Ta₂As in P6̄2m, #189 was studied in LAK, where its mean density of states in a window of roughly ±0.2 eV centred on EF equals 0.454 states/eV per atom.
Bi₂CrSe₄Cl in C2/m, #12 was studied in r2SCAN+rVV10, where its total magnetic moment per atom equals 0.00 μ_B/atom.
PuPt₅ in F4̄3m, #216 was studied in DFT-r2SCAN, where its real permittivity ε′ at 633 nm equals -6.4 and its imaginary dielectric function ε2(633 nm) equals 25.
Within r2SCAN+rVV10 with HSE06 band edges, the monolayer MoSe₂/Tl(0001) interface (remark: this method failed a lab check: a barrier's change between two contacts, against spectra) is found to have a Schottky barrier height for electrons of 0.335 eV and a Schottky barrier height for holes of 1.47 eV.
Within DFT-HSE06, As vacancy in Mg2AsN3 in Cmc21 (remark: further charges may be stable) is found to have an E(+3/+1) - E_VBM of 0.76 eV, an E_CBM - E(+3/+1) of 3.34 eV, an E(+1/−1) - E_VBM of 2.27 eV, an E_CBM - E(+1/−1) of 1.83 eV, an E(−1/−2) - E_VBM of 3.75 eV and an E_CBM - E(−1/−2) of 0.35 eV.
Ti3Au4 in I4/mmm was studied in DFT-r2SCAN (remark: doubtful), where its volume equals 16.8 Å^3/atom.
Within DFT-r2SCAN, Sc₅Co₂ in C2/c, #15 is found to have a plasma energy ħω_p of 1.56 eV, a Fermi-surface rms average of vF of 1.26 ×10⁵ m/s, a λ × ρ0 of 28.9 ×10⁻¹⁶ Ω m², a minimum plasma energy ħω_p of 1.43 eV, a maximum plasma energy ħω_p of 1.73 eV and an electrical resistivity times electron mean free path (ρ·λ) for transport along the best axis of 23.6 ×10⁻¹⁶ Ω m².
BaInGa2Ge in C2 was studied in DFT-r2SCAN, where its calculated bandgap equals 0.00 eV.
In₅GaP₅As in P3m1, #156 was studied in vdW-DF2, where its E_f equals -0.24 eV/atom.
quadruple perovskite YCu3Fe4O12 in Im-3 was studied in DFT-r2SCAN, where its E_f equals -1.58 eV/atom.
LaRu₂SiP in I4mm, #107 was studied in DFT-r2SCAN, where its density of electronic states at εF equals 0.46 per eV per atom.
Within BEEF-vdW, BaPt₂As in I4̄2d, #122 (under 0.5 GPa pressure) (remark: doubtful) is found to have a mean density of states in a window of roughly ±0.2 eV centred on EF of 0.310 states/eV per atom.
Within DFT-r2SCAN, In3Al2N3As2 in R3m is found to have a calculated bandgap of 0.00 eV.
K₂Sm₂IrO₇ in R3̄c, #167 (T = 300 K) was studied in DFT-r2SCAN, where its phonon frequency at which cumulative κ_lat reaches 50% of the total equals 46 1/cm and its phonon frequency at which cumulative κ_lat reaches 90% of the total equals 113 1/cm.
Y₃AuAl₂ in P4/mmm, #123 was studied in DFT-r2SCAN, where its volume equals 23.5 Å^3/atom.
Within r2SCAN + SOC, holes in Ba2ZrSnO6 in Fm-3m is found to have a S (300 K, doping 1e+18 cm⁻³) of 741 μV/K, a S (300 K, doping 1e+19 cm⁻³) of 542 μV/K, a S (300 K, doping 1e+20 cm⁻³) of 346 μV/K and a S (300 K, doping 1e+21 cm⁻³) of 160 μV/K.